Computed values

With r2SCAN, we obtain for Fe-Si-B-Zr-Co-Cu metallic glass (13 at.% Si, 9 at.% B, 2 at.% Zr, 1 at.% Co and 1 at.% Cu, balance Fe) (remark: a learned potential made the glass; this method failed its lab check) a lattice thermal conductivity at room temperature of 0.89 W/(m K). Calculations on Co-B-Y-Fe metallic glass (27 at.% B, 18 at.% Y and 10 at.% Fe, balance Co) with r2SCAN (remark: a learned potential made the glass; this method failed its lab check) yield a lattice thermal conductivity at room temperature of 0.61 W/(m K).